Computed values

r2SCAN with spin–orbit coupling predicts that holes in Mg3HgS4 (Pmn2_1, #31) has a Seebeck coefficient (1e+18 cm⁻³ doping, 900 K) of 796 μV/K, a Seebeck coefficient (1e+19 cm⁻³ doping, 900 K) of 598 μV/K, a Seebeck coefficient (1e+20 cm⁻³ doping, 900 K) of 400 μV/K and a Seebeck coefficient (1e+21 cm⁻³ doping, 900 K) of 208 μV/K. r²SCAN gives SrAgAuZn (R3m, #160) a Fermi-level density of states of 0.39 per eV per atom. r2SCAN+D3(BJ) predicts that a sheet of GeSeTe (Pmm2, #25) (1 layer) (remark: doubtful) has a density of states N(E) averaged over approximately E_F ± 0.2 eV of 0.237 states/eV per atom. r2SCAN+U shifted to the HSE06 gap gives Ba4FeTaO8 (Cmmm, #65) a refractive index n_a at 589 nm of 2.08, an index of refraction along b at a wavelength of 589 nm of 2.14 and a n_c(589 nm) of 2.08. r2SCAN+U gives Sr2Ca2Mn3TiO12 (Pm) a mean net atomic charge of Sr from Bader analysis of 1.61 e, a mean net atomic charge of Ca from Bader analysis of 1.62 e, a mean net atomic charge of Mn from Bader analysis of 2.02 e, a mean net atomic charge of Ti from Bader analysis of 2.37 e and a mean net atomic charge of O from Bader analysis of -1.24 e. HSE06 with spin–orbit coupling predicts that holes in α-HgI2 (P4_2/nmc, #137) has a (S²σ/τ)_max at T = 300 K of 4.0 ×10¹⁰ W/(m K² s), a (S²σ/τ)_max at T = 600 K of 13 ×10¹⁰ W/(m K² s) and a (S²σ/τ)_max at T = 900 K of 23 ×10¹⁰ W/(m K² s). HSE06 with r2SCAN's spin-orbit shift predicts that SnSe2 on SnS (remark: unreliable, as it has next to no gap) has a calculated band gap E_g of SnS of 2.126 eV and a calculated band gap E_g of SnSe2 of 1.452 eV. r2SCAN+U predicts that FeVO4 (Cmcm) (at 300 K) has a frequency at 50% cumulative lattice thermal conductivity for 100 nm grains of 105 cm^-1 and a frequency at 90% cumulative lattice thermal conductivity for 100 nm grains of 298 cm^-1. r²SCAN gives Ba2Sn (Pnma) a Δa/a (%) per 1% ΔV/V of 0.55, a relative change in lattice constant b (%) for a volume expansion of 1% of 0.23 and a linear strain along c (%) per 1% increase in volume of 0.22. r²SCAN predicts that W2NiIr (Pmm2, #25) has a reflectance at 450 nm of 53 %, a reflectance at 550 nm of 54 %, a reflectance at 633 nm of 54 % and a reflectance at 650 nm of 55 %. r2SCAN+rVV10 gives Ba8Bi4O3 (I4/mmm, #139) a formation energy of -1.8 eV/atom. PBEsol predicts that HfAuCd2 (F-43m) has a formation energy of -0.2 eV/atom. r²SCAN predicts that Tb (P6_3/mmc, #194) has a ρλ product along the least favorable axis of 51.8 ×10⁻¹⁶ Ω m². r²SCAN gives MnFe4Al3 (P4/mmm, #123) a volumetric mass density of 5.82 g/cc. PBEsol predicts that CsBrF6 (R-3m, #166) (-1.5% uniaxial strain along [0001]) has a calculated minimum vertical band gap of 3.958 eV. HSEsol predicts that the (010) surface of SrMg5In2 (Immm) (13.0 Å film) has a calculated band gap of 0.0 eV.